First-principles data

crystal, space group, theory, result
In₂MnV, "P-1, #2", DFT-r2SCAN, cell volume V 952.3 Å³; number of formula units Z 12
Ni₂La₂Se₅, "P4/mmm, #123", r²SCAN+rVV10, unit cell volume (Z = 1) 191.7 Å³
NbVPt4, Pmmm, DFT-r2SCAN, unit cell volume 91.38 Å³; number of formula units Z 1; volume per atom 15.23 Å³
Sr2MoH2, Fmmm, DFT-HSE06, conventional cell volume 485.0 Å³; number of formula units Z 4
LaSr₅Se₆, "C2/m, #12", r²SCAN+rVV10, unit cell volume 714.7 Å³; number of formula units Z 2
Nb₂N₃, "P-3m1, #164", PET-MAD-S 1.6 (machine-learned potential), unit cell volume (Z = 1) 52.17 Å³; volume per atom 10.43 Å³
HfTaSnO6, Imm2, DFT-PBEsol, unit-cell volume (Z = 2) 192.7 Å³; volume per atom 10.71 Å³
Al₄Fe₅V, "P4/mmm, #123", SevenNet-l3i5 (machine-learned potential), unit-cell volume 117.7 Å³; number of formula units Z 1; volume per atom 11.77 Å³
zirconium tetrabromide, "P2/c, #13", MACE-MPA-0+D3(BJ) (machine-learned potential), conventional cell volume 320.5 Å³; number of atoms in the cell 10; volume per atom 32.05 Å³
PdCs₂C₂, "P-3m1, #164", DFT-HSE06, volume of the unit cell 149.3 Å³; number of atoms in the cell 5; volume per atom 29.86 Å³
AuCuIr, "P4/nmm, #129", DFT-r2SCAN, cell volume 87.00 Å³; number of atoms in the cell 6
Sc2InY2N5, I4mm, DFT-HSE06, cell volume V 258.5 Å³; number of formula units Z 2
thortveitite-type indium disilicate, -, DFT-HSE06, unit cell volume (22 atoms) 263.6 Å³
CuLuSe₂, "R-3m, #166", optPBE-vdW, unit cell volume (hexagonal axes) 339.3 Å³; number of formula units Z 3
WCd₂MgN₄, "I-42m, #121", DFT-PBEsol, unit cell volume 228.6 Å³; number of formula units Z 2
L12 trinickel silicide, -, r²SCAN+D3, unit cell volume 40.96 Å³; number of atoms in the cell 4